Within r²SCAN, orthorhombic Ba2MoN3 in Cmce, #64 is found to have an interband contribution to ε2 at 0.5 eV of 18, an interband contribution to ε2 at 0.75 eV of 10, an interband contribution to ε2 at 1 eV of 6.6, an interband contribution to ε2 at 1.25 eV of 7.4, an interband contribution to ε2 at 1.5 eV of 3.3 and an interband contribution to ε2 at 2 eV of 1.6. Within HSE06 + spin-orbit coupling, holes in BaIn2(P2O7)2 in C2/c (remark: The holes are so heavy that they may hop rather than move in bands, which the calculation assumes) is found to have an absolute Seebeck coefficient S(T = 600 K) at doping level N = 1e+18 cm⁻³ of 762 μV K⁻¹, an absolute Seebeck coefficient S(T = 600 K) at doping level N = 1e+19 cm⁻³ of 563 μV K⁻¹, an absolute Seebeck coefficient S(T = 600 K) at doping level N = 1e+20 cm⁻³ of 365 μV K⁻¹ and an absolute Seebeck coefficient S(T = 600 K) at doping level N = 1e+21 cm⁻³ of 164 μV K⁻¹. trigonal Pb2CdI6 in P-31m, #162 was studied in r2SCAN+rVV10, where its me* equals 0.65 m₀. Within r2SCAN+rVV10, monoclinic CaI2·2H2O in C2/m, #12 is found to have a V/N of 19.6 Å^3/atom. Within r2SCAN+rVV10, Ba3Al2P4 in C2/c is found to have a Ba RMS displacement per axis at 298 K of 0.118 angstrom, an Al RMS displacement per axis at 298 K of 0.094 angstrom and a P RMS displacement per axis at 298 K of 0.102 angstrom. hexagonal Co2SbTe in P-6m2, #187 was studied in r²SCAN, where its incompressibility equals 87 GPa. Within r²SCAN, NaLu(CO3)2 in C2/c is found to have an electron effective mass along an axis tilted 5 degrees from [101] of 1.1 m₀, a me*[010] of 1.1 m₀ and an electron effective mass along an axis tilted 10 degrees from [10−1] of 2.5 m₀. tetragonal Li2HgCl4 in P-42m, #111 was studied in r2SCAN+rVV10, where its in-plane (ab) hole effective mass equals 2.0 m₀ and its hole effective mass along the c axis equals 3.0 m₀. Within HSE06 + spin-orbit coupling, electron transport in tetragonal Ag2MgGeTe4 in I-42m, #121 is found to have a max. power factor/τ (Seebeck magnitude ≥ 100 μV/K, T = 300 K) of 4.6 ×10¹⁰ W/(m K² s). Within r2SCAN+rVV10, monoclinic Cs11Tl6Cl29 in C2/m, #12 is found to have an energy above the convex hull of 0.0 meV per atom, a cohesive energy of 3.03 eV atom⁻¹, a calculated density of 4.28 g/cm³ and a ΔHf (incl. SOC) of -1.701 eV atom⁻¹. Ti8In in I4/mmm was studied in HISS, where its computed bandgap equals 0.00 eV. Within r²SCAN, monoclinic Pd5PtSn8 in P2/m, #10 (strained +3.6% in shear between [001] and [010]) is found to have a nearest-neighbor distance averaged over all atoms of 2.704 angstrom, a smallest first-neighbour distance of tin of 2.667 angstrom and a maximum distance from Sn to its first-shell neighbors of 3.088 angstrom.